CePuVN4 (space group P-1) was studied in r2SCAN, where its magnetisation equals 0.64 T and its spin polarisation at Fermi level equals 84 %.